Crystal, Symmetry, Case, Method, Remark, Result
trigonal Cu2Al3, P-3m1, +2.4% axial strain in the [1-100] direction, PET-OMAD-S (machine-learned potential), -, E_strain 2.190 meV per atom; axial stress under uniaxial loading (tensile positive) 1.801 GPa
trigonal CsTiO6I, P312, "-3% (0001) biaxial strain, out-of-plane dimension fixed", r2SCAN meta-GGA, -, E_strain 23.17 meV per atom; mean in-plane normal stress in the tension-positive convention -7.420 GPa
Pt6ZnSb, P4/mmm, "+2.4% biaxial strain in the (001) plane, other dimensions held", PET-OMat-S (machine-learned potential), -, E_strain 21.75 meV per atom; mean in-plane normal stress in the tension-positive convention 8.514 GPa
rhombohedral tungsten disulfide, -, [11-20]–[1-100] shear strain: +2.4%, DFT-LDA, -, E_strain 3.148 meV per atom; shear stress τ 2.491 GPa
trigonal ordered AlP0.5As0.5, P3m1, "uniaxial ε_[0001] = +3%, ε⊥ = 0", DFT (PBEsol), -, E_strain 9.299 meV per atom; axial stress under uniaxial loading (tensile positive) 4.545 GPa
orthorhombic cesium lead iodide, Cmcm, "(001) biaxial strain, ε = -0.8%", WC, -, E_strain 0.712 meV per atom; mean in-plane normal stress in the tension-positive convention -0.203 GPa
geikielite (MgTiO3), R-3, -3.6% uniaxial strain along [1-100], r2SCAN meta-GGA, -, E_strain 11.66 meV per atom; axial stress under uniaxial loading (tensile positive) -10.17 GPa
tetragonal Ga3P2As, I-4m2, "(001) biaxial strain, ε = -1%", GFN1-xTB (tight binding), -, E_strain 1.453 meV per atom; mean in-plane normal stress in the tension-positive convention -1.032 GPa
trigonal CdZn2O3, P3m1, "(10-10) biaxial strain, ε = +1.5%", MACE-MPA-0 (machine-learned potential), -, E_strain 3.078 meV per atom; mean in-plane normal stress in the tension-positive convention 2.390 GPa
monoclinic Cs2CaCd2S4, C2/m, +1.2% axial strain in the [100] direction, DFT (PBEsol), -, E_strain 0.499 meV per atom; axial stress under uniaxial loading (tensile positive) 0.471 GPa
rhombohedral cadmium cyanamide, R-3m, "(0001) biaxial strain, ε = +0.5%", PET-MAD-S 1.6 (machine-learned potential), -, E_strain 0.259 meV per atom; mean in-plane normal stress in the tension-positive convention 0.625 GPa
monoclinic ordered BeHg2Te0.5Se2.5, Cm, "(001) biaxial strain, ε = -3%", DFT (PBEsol), -, E_strain 15.31 meV per atom; mean in-plane normal stress in the tension-positive convention -3.314 GPa
CuAu-type In0.5Ga0.5P, -, +0.5% axial strain in the [001] direction, DFT (PBEsol), -, E_strain 0.127 meV per atom; axial stress under uniaxial loading (tensile positive) 0.377 GPa
monoclinic Ba2SnTe3, C2/c, "+1.5% (001) biaxial strain, out-of-plane dimension fixed", r2SCAN meta-GGA, -, E_strain 3.702 meV per atom; mean in-plane normal stress in the tension-positive convention 1.006 GPa
trigonal ordered Sn0.5Ge0.5, P3m1, "(11-20) biaxial strain, ε = +0.75%", revTPSS, -, E_strain 1.036 meV per atom; mean in-plane normal stress in the tension-positive convention 0.797 GPa
monoclinic MoSSe, Cm, "+2.25% (100) biaxial strain, out-of-plane dimension fixed", GFN1-xTB (tight binding), doubtful: it relaxed to a cell whose proportions differ from the given one's by over 8%, E_strain 10.08 meV per atom; mean in-plane normal stress in the tension-positive convention 3.650 GPa
chalcopyrite silver gallium sulfide, -, -0.75% axial strain in the [001] direction, N12, -, E_strain 0.175 meV per atom; axial stress under uniaxial loading (tensile positive) -0.275 GPa
cooperite (platinum(II) sulfide), -, "-4.5% (100) biaxial strain, out-of-plane dimension fixed", PET-MAD-S 1.6 (machine-learned potential), -, E_strain 99.01 meV per atom; mean in-plane normal stress in the tension-positive convention -21.51 GPa
InAlN2, I-42d, -1% uniaxial strain along [001], vdW-DF-cx, -, E_strain 0.433 meV per atom; axial stress under uniaxial loading (tensile positive) -1.039 GPa
orthorhombic MgPd5, Cmmm, "+2.4% (001) biaxial strain, out-of-plane dimension fixed", PET-MAD-S 1.6 (machine-learned potential), -, E_strain 14.64 meV per atom; mean in-plane normal stress in the tension-positive convention 6.077 GPa
L12 Pt3Ag, Pm-3m, "+2.4% (001) biaxial strain, out-of-plane dimension fixed", EAM (force field), -, E_strain 26.37 meV per atom; mean in-plane normal stress in the tension-positive convention 10.65 GPa
orthorhombic ordered Ge0.5Si2.5C, Pmm2, +1.2% axial strain in the [100] direction, GFN1-xTB (tight binding), -, E_strain 1.400 meV per atom; axial stress under uniaxial loading (tensile positive) 2.312 GPa
monoclinic Ti3SnO8, P2, +0.75% axial strain in the [100] direction, rigid-ion Morse (force field), -, E_strain 0.485 meV per atom; axial stress under uniaxial loading (tensile positive) 1.931 GPa
tetragonal ordered Ge0.5Si0.5C, P-4m2, "+2.4% (001) biaxial strain, out-of-plane dimension fixed", r²SCAN+D3(BJ), -, E_strain 19.04 meV per atom; mean in-plane normal stress in the tension-positive convention 11.10 GPa